DFT results

| Formula | Space group | Functional | Result |
|---|---|---|---|
| Ga<sub>12</sub>Zn<sub>7</sub>Mg | R-3 | r2SCAN | unit cell volume (hexagonal axes) 1045 Å³; number of formula units Z 3; volume per atom 17.41 Å³ |
| Ca<sub>3</sub>GeS | Imma | LDA | unit cell volume (20 atoms) 542.1 Å³; volume per atom 27.11 Å³ |
| PdSr<sub>2</sub>As<sub>3</sub> | Fmmm | r2SCAN+rVV10 | unit cell volume 1172 Å³; number of atoms in the cell 48; volume per atom 24.42 Å³ |
| Pb3SnTe4 | P4/mmm | r2SCAN | unit cell volume 274.1 Å³; number of atoms in the cell 8 |
| TiLa<sub>2</sub>MgO<sub>6</sub> | R-3 | LDA+U | unit cell volume (hexagonal axes, 30 atoms) 349.8 Å³ |
| TaSbS<sub>5</sub> | I4mm | PBE | unit cell volume 509.2 Å³; number of formula units Z 2; volume per atom 36.37 Å³ |
| CsCl-type RuSc | - | optB86b-vdW | unit cell volume (Z = 1) 32.26 Å³ |
| InAg<sub>3</sub>Mg<sub>2</sub> | C2/c | r2SCAN | unit cell volume (Z = 4) 449.0 Å³ |
| MgCu2 | Fd-3m | RPBE | unit cell volume 362.5 Å³; number of formula units Z 8 |
| InMg<sub>2</sub>SbTe<sub>2</sub> | P3m1 | r2SCAN+rVV10 | unit cell volume 204.0 Å³; number of formula units Z 1 |
| ReNb | Cmmm | r2SCAN | unit cell volume 64.49 Å³; number of atoms in the cell 4; volume per atom 16.12 Å³ |
| Ru<sub>2</sub>LaBaO<sub>6</sub> | P4/mmm | r2SCAN | unit cell volume 127.1 Å³; number of formula units Z 1 |